DFT results

Q: What does SCAN give for NbAg2SbO6 (#12)?
A: The unit cell volume is 565.2 Å³ and the number of formula units Z is 4.

Task: estimate the PET-OMat-S (machine-learned potential) result for ErMg2 (P63/mmc).
Answer: volume of the conventional unit cell (Z = 4) 304.3 Å³

Task: estimate the r²SCAN result for Hf4Ti2RhIr5Bi2Sb4 (P-4m2).
Answer: cell volume V 372.2 Å³ and number of formula units Z 1

Q: What does PBEsol give for TaHfC2 (#166)?
A: The volume of the unit cell (hexagonal axes, Z = 3) is 138.2 Å³.

Q: What does HSE06 give for AlCoRhMn (#216)?
A: The unit cell volume (16 atoms) is 213.4 Å³.

Q: What does PET-OMat-S (machine-learned potential) give for MgPb4Se2Te3 (#107)?
A: The unit cell volume (Z = 2) is 637.0 Å³.

Q: What does PBEsol give for AlCu2Nb (#123)?
A: The conventional cell volume is 54.58 Å³, the number of atoms in the cell is 4 and the volume per atom is 13.65 Å³.

Q: What does GFN1-xTB (tight binding) give for CrNb6 (#12)?
A: The volume of the conventional unit cell is 245.1 Å³, the number of formula units Z is 2 and the volume per atom is 17.51 Å³.

Q: What does MACE-MPA-0 (machine-learned potential) give for Y5Zn (P4/mmm)?
A: The cell volume V (Z = 1) is 175.8 Å³ and the volume per atom is 29.31 Å³.

Task: estimate the r²SCAN result for Rh8Ca3B6 (#69).
Answer: unit cell volume 909.8 Å³ and number of atoms in the cell 68

Task: estimate the PBEsol result for ordered Cd0.5Zn0.5Te (#156).
Answer: conventional cell volume 124.0 Å³, number of atoms in the cell 4 and volume per atom 31.00 Å³

Q: What does PBEsol give for Ga4In3PtSr2 (#115)?
A: The conventional cell volume is 228.0 Å³ and the number of formula units Z is 1.